First-principles data

Compound  Symmetry  Method  Result
GeAs2S  Pmn21  r2SCAN+rVV10  unit cell volume (8 atoms) 179.2 Å³
Hf6Ta19C21N6  P-31m  r2SCAN meta-GGA  conventional cell volume 601.6 Å³; number of atoms in the cell 52
tetragonal cesium hydrogen sulfide  I4/m  r2SCAN meta-GGA  cell volume V (24 atoms) 630.7 Å³
monoclinic Pd3Si4  C2/m  DFT (PBEsol)  unit cell volume (Z = 2) 216.5 Å³; volume per atom 15.47 Å³
GaAl3Sb4  R3m  PET-MAD-S 1.6 (machine-learned potential)  cell volume V (hexagonal axes) 705.3 Å³; number of formula units Z 3
Rb2Cd2SSe2  C2/m  mBEEF  unit-cell volume 452.0 Å³; number of formula units Z 2
tetragonal BrCs2N3  P4/mbm  r2SCAN+rVV10  volume of the conventional unit cell 319.9 Å³; number of formula units Z 2
Co2Cu3Ni3  Pm  DFT (PBEsol)  conventional cell volume 85.75 Å³; number of atoms in the cell 8
trigonal CGeSn2  P3m1  DFT-LDA  conventional cell volume 84.57 Å³; number of atoms in the cell 4; volume per atom 21.14 Å³
cubic Ni3PdSi8  Pm-3m  DFT-LDA  unit cell volume (12 atoms) 162.1 Å³
cubic mercury(II) telluride  F-43m  PET-MAD-S 1.6 (machine-learned potential)  unit-cell volume 284.8 Å³; number of atoms in the cell 8
CsCr(PO4)2  C2/m  r2SCAN+U  cell volume V (Z = 2) 361.7 Å³